DFT results

Calculations on CdIn$_{2}$SnO$_{6}$ (cadmium indium tin oxide) (#148) with DFT-PBEsol yield a wavenumber of the lowest-lying optical phonon at the Brillouin zone centre (negative if imaginary) of 84.81 cm^-1.
With DFT-PBEsol, we obtain for Na$_{2}$H$_{2}$ClF$_{3}$ (#6) ((001) in-plane biaxial strain of +3%) a wavenumber of the lowest-lying optical phonon at the Brillouin zone centre (negative if imaginary) of 59.87 cm^-1.
With DFT-PBEsol, we obtain for ordered HgSe$_{0.5}$S$_{0.25}$Te$_{0.25}$ (#6) a wavenumber of the lowest-lying optical phonon at the Brillouin zone centre (negative if imaginary) of 11.28 cm^-1.
Calculations on Hg3ZnSe4 (I-42m) with PET-MAD-S 1.6 (machine-learned potential) yield a wavenumber of the lowest-lying optical phonon at the Brillouin zone centre (negative if imaginary) of 22.98 cm^-1.
Calculations on BeCd$_{4}$Se$_{3}$Te$_{2}$ (#44) (P = 2 GPa) with DFT-PBEsol yield a wavenumber of the lowest-lying optical phonon at the Brillouin zone centre (negative if imaginary) of 22.62 cm^-1.
Calculations on WPt$_{2}$ intermetallic (#71) ((001) in-plane biaxial strain of +2%) with EAM (force field) yield a wavenumber of the lowest-lying optical phonon at the Brillouin zone centre (negative if imaginary) of 45.29 cm^-1.
Calculations on PbCrF$_{6}$ (lead chromium fluoride) (#148) (in the CaCrF$_{6}$ lattice) with SevenNet-0 (machine-learned potential) yield a wavenumber of the lowest-lying optical phonon at the Brillouin zone centre (negative if imaginary) of 70.68 cm^-1.
With optPBE-vdW, we obtain for ZrSe$_{5}$ (zirconium selenide) (#63) (remark: doubtful) a wavenumber of the lowest-lying optical phonon at the Brillouin zone centre (negative if imaginary) of 19.75 cm^-1.
Calculations on Mg2HfS3O (Cm) with MACE-MPA-0 (machine-learned potential) yield a wavenumber of the lowest-lying optical phonon at the Brillouin zone centre (negative if imaginary) of 86.58 cm^-1.
Calculations on HfZr$_{2}$VN$_{4}$ (hafnium zirconium vanadium nitride) (#187) with DFT-PBEsol yield a wavenumber of the lowest-lying optical phonon at the Brillouin zone centre (negative if imaginary) of 113.4 cm^-1, a phonon-limited basal-plane resistivity at 300 K of 94.32 μΩ cm, a phonon-limited resistivity along the c axis at 300 K of 37.63 μΩ cm, an electron-phonon coupling parameter of 0.600 and an electron mean free path (EMFP) at 300 K of 2.665 nm.
With DFT-PBEsol, we obtain for ordered Mg$_{0.8}$Zn$_{0.2}$S (#119) a wavenumber of the lowest-lying optical phonon at the Brillouin zone centre (negative if imaginary) of 64.56 cm^-1, an orientationally averaged electronic relative permittivity ε$_{r}$,∞ of 4.484, a directionally averaged long-wavelength refractive index of 2.118 and an optical birefringence (extraordinary minus ordinary) of -0.026.
With PET-OMAD-S (machine-learned potential), we obtain for RuSn$_{2}$ intermetallic (#140) ((110) in-plane biaxial strain of -1%) a wavenumber of the lowest-lying optical phonon at the Brillouin zone centre (negative if imaginary) of 80.31 cm^-1.
With DFT-PBEsol, we obtain for ZrTiSi (zirconium titanium silicide) (#139) (ε$_{biax}$ = +2.4% in the (001) plane, all other strains zero) a wavenumber of the lowest-lying optical phonon at the Brillouin zone centre (negative if imaginary) of 131.3 cm^-1.
With DFT-HSE06, we obtain for NbSiP (#129) (under +3% shear between [001] and [110]) a wavenumber of the lowest-lying optical phonon at the Brillouin zone centre (negative if imaginary) of 129.3 cm^-1.
Calculations on Sn$_{3}$CGe$_{2}$ (#119) with HSE12s yield a wavenumber of the lowest-lying optical phonon at the Brillouin zone centre (negative if imaginary) of 54.36 cm^-1.
Calculations on Cu$_{3}$AsS$_{4}$ (#215) (-1% axial strain in the [110] direction) with DFT-r2SCAN yield a wavenumber of the lowest-lying optical phonon at the Brillouin zone centre (negative if imaginary) of 77.92 cm^-1.
With PET-OMAD-S+D3(BJ) (machine-learned potential), we obtain for LiScCl4 (P2/m) a wavenumber of the lowest-lying optical phonon at the Brillouin zone centre (negative if imaginary) of 96.28 cm^-1.
With DFT-r2SCAN, we obtain for NbTaCr (Imma) a wavenumber of the lowest-lying optical phonon at the Brillouin zone centre (negative if imaginary) of 98.29 cm^-1.
With SevenNet-l3i5 (machine-learned potential), we obtain for In$_{6}$AlP$_{3}$As$_{4}$ (#160) a wavenumber of the lowest-lying optical phonon at the Brillouin zone centre (negative if imaginary) of -46.42 cm^-1.
With Stillinger-Weber (force field), we obtain for ordered ZnS$_{0.6}$Se$_{0.2}$Te$_{0.2}$ (#160) a wavenumber of the lowest-lying optical phonon at the Brillouin zone centre (negative if imaginary) of 46.55 cm^-1.
With rev-vdW-DF2, we obtain for AlB2-type tantalum diboride (#191) a wavenumber of the lowest-lying optical phonon at the Brillouin zone centre (negative if imaginary) of 398.0 cm^-1.
With DFT-PBEsol, we obtain for VW$_{3}$CN$_{3}$ (#187) a wavenumber of the lowest-lying optical phonon at the Brillouin zone centre (negative if imaginary) of 154.8 cm^-1, a phonon-limited basal-plane resistivity at 300 K of 15.99 μΩ cm, a phonon-limited resistivity along the c axis at 300 K of 12.01 μΩ cm, an electron-phonon coupling parameter of 0.400 and an electron mean free path (EMFP) at 300 K of 7.845 nm.
With LDA+SOC, we obtain for MgSc$_{2}$GeO$_{6}$ (#164) ((0001) in-plane biaxial strain of -1.6%) a wavenumber of the lowest-lying optical phonon at the Brillouin zone centre (negative if imaginary) of 26.40 cm^-1.
With DFT-PBEsol, we obtain for lithium iodate (#173) (P = 2.5 GPa) a wavenumber of the lowest-lying optical phonon at the Brillouin zone centre (negative if imaginary) of 133.9 cm^-1, a κ$_{l}$,avg (300 K) of 3.495 W/(m K), a 300 K lattice thermal conductivity (LTC) transverse to the c axis of 3.273 W/(m K), a c-axis lattice thermal conductivity at 300 K of 3.941 W/(m K) and an average lattice thermal conductivity of the isotopically pure crystal at 300 K of 3.501 W/(m K). Measurements on LiIO3 (P63) at ambient pressure find a thermal conductivity of 0.65 W/(m K) (along c, 300 K). Measurements on LiIO3 (α, P63) at ambient pressure find a thermal conductivity of 1.27 W/(m K) (single crystal, in the basal plane).